Calculated properties

trigonal GaLiPd (P-3m1) by DFT-r2SCAN -> electric field gradient V<sub>zz</sub> at Ga -2.43 ×10²¹ V/m², Ga quadrupolar asymmetry parameter η<sub>Q</sub> 0.00, absolute value of eQV_zz/h at the gallium nucleus 10.1 MHz, max. NQR freq. (Ga) 5.03 MHz